Computed values

## BaSrMg2O8 (No. 5), 2 + 2 superlattice
DD-r²SCANH results
calculated band gap: 5.40 eV